Calculated properties

Crystal & Space group & System & Method & Result \\
\hline
La₃AgAl₃Ge₂(10-10) & #189 & 12.6 Å film & r²SCAN & work function 2.36 eV \\
RbAu₃Se₂ & #164 & - & r²SCAN and r²SCAN+rVV10 & static dielectric constant 9.3 \\
MoB2O6 & C2 & - & r²SCAN & electron mass (along b) 2.7 m_e; electron mass (at 6° from the normal to the bc plane) 3.4 m_e; electron mass (at 6° from c) 13 m_e \\
Sr3Ni2O6 & R-3c & - & r²SCAN+U & Curie Weiss temperature -0.78 K \\